{"formula": "monoclinic Mg₅ZnSe₆", "sg": "Cm", "xc": "DFT-r2SCAN", "mean distance from Mg to its 4 nearest neighbours [Å]": 2.568, "mean distance from Zn to its 4 nearest neighbours [Å]": 2.494}